First-principles data

Lu2Te3 (space group P21/m) by DFT (r2SCAN) => cell volume 337.6 Å³, number of formula units Z 2
Rb2LaOsO6 (space group Fm-3m) by DFT (r2SCAN) => cell volume (Z = 4) 629.6 Å³
YbS2Cl2 (space group P-1) by r²SCAN+rVV10 => cell volume (10 atoms) 243.9 Å³
Y3Co3Cu (space group Cmcm) by DFT (r2SCAN) => cell volume (Z = 4) 524.2 Å³
MgAgSb (space group F-43m) by PET-OMAD-S (machine-learned potential) => cell volume (Z = 4) 270.8 Å³
LaCoGa2 (space group Cmmm) by DFT (r2SCAN) => cell volume (Z = 4) 319.4 Å³
LiPb2C4 (space group Amm2) by DFT (PBE) => cell volume 302.9 Å³, number of atoms in the cell 14, volume per atom 21.63 Å³
TiNbCN (space group R3m) by PET-OMAD-S (machine-learned potential) => cell volume (hexagonal axes) 122.5 Å³, number of atoms in the cell 12
Sc2MnPd9 (space group P4/mmm) by DFT (r2SCAN) => cell volume (12 atoms) 185.0 Å³
Pb3CuRu4O14 (space group R-3m) by DFT (PBEsol) => cell volume (hexagonal axes, Z = 3) 783.4 Å³
perovskite CaHfS3 by MACE-MPA-0 (machine-learned potential) => cell volume (20 atoms) 433.0 Å³
BaCaC4N4S4 (space group C2) by DFT (r2SCAN) => cell volume 551.8 Å³, number of formula units Z 2
Pt3SSe3Te2 (space group P3m1) by DFT-LDA (remark: doubtful: it relaxed to a cell whose proportions differ from the given one's by over 8%) => cell volume (9 atoms) 183.4 Å³
Pd6SbTe2 (space group I4mm) by DFT (r2SCAN) => cell volume 345.4 Å³, number of atoms in the cell 18
LaSBr (space group P21/c) by r²SCAN+rVV10 => cell volume 352.8 Å³, number of atoms in the cell 12
VWMo2S6Se2 (space group P1) by r²SCAN+D3(BJ) => cell volume (Z = 1) 218.2 Å³
ThZnGe2 (space group I4/mmm) by DFT (r2SCAN) => cell volume 337.3 Å³, number of atoms in the cell 16, volume per atom 21.08 Å³
Lu3Se2S2 (space group C2/m) by r²SCAN+rVV10 => cell volume (Z = 2) 330.8 Å³
cinnabar (HgS) (space group P3221) by DFT-LDA => cell volume (6 atoms) 127.5 Å³
WMoS6 (space group P4/mmm) by DFT (PBE) => cell volume 205.4 Å³, number of formula units Z 1
LiCdF3 (space group R3c) by r²SCAN+D4 => cell volume (hexagonal axes) 339.3 Å³, number of atoms in the cell 30
Sn2ZnSe3 (space group I4/mmm) by SevenNet-0 (machine-learned potential) => cell volume (Z = 2) 306.3 Å³
diamond cubic Sn by vdW-DF-cx => cell volume 282.3 Å³, number of atoms in the cell 8
BaCdSbF (space group P4/nmm) by DFT (PBEsol) => cell volume (8 atoms) 199.7 Å³
Hf4Bi3S (space group Pmmn) by r²SCAN+rVV10 => cell volume (Z = 2) 405.6 Å³
IrCuZn6 (space group Pmm2) by r²SCAN+rVV10 => cell volume (Z = 1) 106.1 Å³, volume per atom 13.27 Å³
ordered In0.5Ga0.5P0.25As0.75 (space group Fmm2) by MACE-MPA-0 (machine-learned potential) => cell volume (32 atoms) 828.6 Å³
CsLuGaF7 (space group Amm2) by SOGGA => cell volume (Z = 2) 299.1 Å³
Mg2Pd5Au5 (space group C2/m) by DFT (r2SCAN) => cell volume 386.9 Å³, number of atoms in the cell 24, volume per atom 16.12 Å³
Na2TeSOF4 (space group Cm) by SevenNet-l3i5+D3(BJ) (machine-learned potential) => cell volume (Z = 2) 300.0 Å³
In6GeS (space group P-6m2) by DFT (PBEsol) => cell volume (8 atoms) 240.5 Å³
Eu2IF3 (space group P-3m1) by r²SCAN+rVV10 => cell volume 116.3 Å³, number of formula units Z 1